First-principles data

Task: estimate the r²SCAN result for weberite-type La3TaO7.
Answer: shear modulus 75.0 GPa, Young's modulus 193 GPa, Poisson ratio 0.28, density 7.04 g/cm³, hydrostatic bulk modulus 147 GPa and universal anisotropy index 0.14

Q: What does r2SCAN+rVV10 give for Gd2YO3ClF2 (P-3m1)?
A: The shear modulus is 38 GPa and the Young's modulus is 96 GPa.

Task: estimate the r²SCAN result for SrZnIn3 (Cmcm).
Answer: shear modulus 26.9 GPa, Young's modulus 67.7 GPa, Poisson ratio 0.26, density 6.36 g/cm³, hydrostatic bulk modulus 46.4 GPa and universal anisotropy index 0.08

Q: What does r²SCAN give for Zr5TaSb3 (Immm)?
A: The shear modulus is 41 GPa and the Young's modulus is 110 GPa.

Task: estimate the r²SCAN result for HfTiMn4 (R3m).
Answer: shear modulus 89 GPa and Young's modulus 174 GPa

Task: estimate the r2SCAN+rVV10 result for Ba2Sr2Pt (C2/m).
Answer: shear modulus 5.9 GPa, Young's modulus 15.3 GPa, Poisson ratio 0.31, density 4.35 g/cm³, hydrostatic bulk modulus 13.2 GPa and universal anisotropy index 4.3

Task: estimate the r²SCAN result for Rb2SrP2O7 (C2/c).
Answer: shear modulus 23.1 GPa, Young's modulus 59.3 GPa, Poisson ratio 0.29, density 3.68 g/cm³, hydrostatic bulk modulus 45.9 GPa and universal anisotropy index 0.54

Task: estimate the r²SCAN result for Cs12BaSn5I12 (P3m1).
Answer: shear modulus 5 GPa and Young's modulus 14 GPa